Simulation summary

Ti<sub>3</sub>Zn<sub>7</sub> [#12]
functional: r2SCAN meta-GGA
plasma frequency ω<sub>p</sub>: 3.17 eV
root-mean-square Fermi velocity: 3.64 ×10⁵ m/s
product of resistivity and mean free path: 20.0 ×10⁻¹⁶ Ω m²
plasma frequency along the direction where it is lowest: 2.67 eV
Drude plasma energy (maximum over directions): 3.54 eV
ρ<sub>0λ</sub> along the best axis: 16.8 ×10⁻¹⁶ Ω m²

LaRhSn [#62]
functional: r2SCAN meta-GGA
plasma frequency ω<sub>p</sub>: 2.63 eV
root-mean-square Fermi velocity: 4.81 ×10⁵ m/s
product of resistivity and mean free path: 36.1 ×10⁻¹⁶ Ω m²
plasma frequency along the direction where it is lowest: 2.30 eV
Drude plasma energy (maximum over directions): 3.14 eV
ρ<sub>0λ</sub> along the best axis: 27.5 ×10⁻¹⁶ Ω m²

HfCuAu<sub>4</sub> [#12]
functional: r2SCAN meta-GGA
plasma frequency ω<sub>p</sub>: 5.09 eV
root-mean-square Fermi velocity: 6.09 ×10⁵ m/s
product of resistivity and mean free path: 12.7 ×10⁻¹⁶ Ω m²
plasma frequency along the direction where it is lowest: 4.38 eV
Drude plasma energy (maximum over directions): 5.97 eV
ρ<sub>0λ</sub> along the best axis: 9.51 ×10⁻¹⁶ Ω m²

Ca<sub>2</sub>Co<sub>17</sub> [#166]
functional: r2SCAN meta-GGA
plasma frequency ω<sub>p</sub>: 4.17 eV
root-mean-square Fermi velocity: 3.51 ×10⁵ m/s
product of resistivity and mean free path: 16.7 ×10⁻¹⁶ Ω m²
plasma frequency along the direction where it is lowest: 4.10 eV
Drude plasma energy (maximum over directions): 4.31 eV
ρ<sub>0λ</sub> along the best axis: 15.8 ×10⁻¹⁶ Ω m²